crystal; space group; system; method; remark; result
Ti₅Ga₃; No. 140; -; r2SCAN; -; "modulus of rigidity (G) 74.5 GPa; E-modulus 186 GPa; Poisson ratio (ν) 0.25; D_calc 5.75 g/cm^3; bulk modulus of elasticity 123 GPa; universal anisotropy index (5G_V/G_R + K_V/K_R − 6) 0.20"
monoclinic Li₂Co(SO₄)₂; -; -; r2SCAN+U; -; "bulk-to-shear modulus ratio 1.79; v_l 5.70 km/s; speed of sound (transverse waves) 3.23 km/s; mean sound velocity v_m 3.59 km/s; Debye temperature 473 K; minimum lattice thermal conductivity 1.3 W m-1 K-1"
HgRuCl₆; No. 12; -; r2SCAN+rVV10 shifted to the HSE06 gap; -; "long-wavelength index of refraction 2.24; electronic contribution to the dielectric constant 5.02; 589 nm refractive index 2.48; Δn (long-wavelength limit) 0.252; 589 nm birefringence 0.401; direct absorption edge (α = 1 μm⁻¹) 2.21 eV"
SrMg2Cu2; I4/mmm; -; HSE06; -; formation enthalpy -0.06 eV/atom
Mn₉S₈; No. 225; -; r2SCAN; -; formation enthalpy -0.92 eV/atom
C16H11Cl4CsO6; P-1; holes; r2SCAN + spin-orbit coupling; The holes are so heavy that they may hop rather than move in bands, which the calculation assumes; "S (900 K, doping 1e+18 cm⁻³) 760 μV/K; S (900 K, doping 1e+19 cm⁻³) 561 μV/K; S (900 K, doping 1e+20 cm⁻³) 362 μV/K; S (900 K, doping 1e+21 cm⁻³) 154 μV/K"
La₂PdAu₃As₄; No. 115; -; r2SCAN; -; "bare Drude plasma energy 3.49 eV; minimum principal-axis bare plasma energy ħω_p,min 1.81 eV; lowest plasmon excitation energy 12.72 eV; solar absorptivity of the opaque material 45 %; visible light transmission (VLT) through a 10 nm film 25 %; width of the hyperbolic region 0.00 eV"
ordered GeTe₀.₅Se₀.₅; No. 166; Ge 3d5/2; HSE06; -; binding energy relative to the valence band maximum 29.69 eV